Q: What does HSE06+D3 give for In2TeS4 (C2/m) (-2.25% biaxial strain in the (001) plane)?
A: The longest S–X distance (X = first-shell neighbor) is 2.557 Å.

Q: What does rVV10 give for TiCr2S6 (#12) (+1.5% uniaxial strain along [010])?
A: The longest S–X distance (X = first-shell neighbor) is 2.434 Å and the mean lateral strain ε_lat is -0.427 %.